Y$_{2}$ZnSi$_{2}$ (space group C2/m) was studied in DFT (r2SCAN), where its lightness (L*) equals 73, its a* equals -2, its color parameter b* equals 0.00 and its metric chroma C*$_{ab}$ equals 2.

RbZn2(HPO4)(PO4) (space group P-1) was studied in DFT (r2SCAN), where its electric field gradient (EFG) V$_{zz}$ at rubidium nuclei equals -3.78 ×10²¹ V/m², its quadrupole asymmetry parameter for rubidium equals 0.98, its magnitude of e²qQ/h at the Rb site equals 12.2 MHz, its highest zero-field quadrupole resonance frequency of the Rb nuclei equals 7.01 MHz, its electric field gradient (EFG) V$_{zz}$ at hydrogen nuclei equals 2.67 ×10²¹ V/m² and its quadrupole asymmetry parameter for hydrogen equals 0.12.

AgAl$_{5}$ (space group Pmmm) was studied in MS-B86bl, where its volume per atom equals 16.6 Å3/atom.

Within HLE17, RbIrTe$_{2}$ (space group P$\bar{3}$m1) is found to have a m$_{e}$* of 0.35 m_0.

Within r²SCAN+U, Ba$_{4}$Fe$_{3}$MoO$_{12}$ (space group P4/mmm) is found to have a distance to the convex hull of 19 meV per atom and a crystal density of 6.44 g/cm3.

Within DFT (r2SCAN), the (110) surface of C15 HfCo2 (space group Fd-3m) (ending in half a plane of Co over HfCo) is found to have a work function of 4.15 eV.

Within DFT (r2SCAN), Sc2VNi9 (space group P4/mmm) is found to have a plasma frequency ω$_{p}$ of 2.64 eV, an rms band velocity at the Fermi level of 2.88 ×10⁵ m/s, a bulk resistivity × electron mean free path of 25.4 ×10⁻¹⁶ Ω m², a minimum plasma frequency of 2.59 eV, a largest principal value of ω$_{p}$ of 2.66 eV and a ρλ product along the best axis of 25.2 ×10⁻¹⁶ Ω m².

CoTiTeO6 (space group P-31c) was studied in r²SCAN+U, where its rms atomic displacement of cobalt per Cartesian direction at 298 K equals 0.078 Å, its rms atomic displacement of titanium per Cartesian direction at 298 K equals 0.073 Å, its rms atomic displacement of tellurium per Cartesian direction at 298 K equals 0.060 Å and its rms atomic displacement of oxygen per Cartesian direction at 298 K equals 0.075 Å.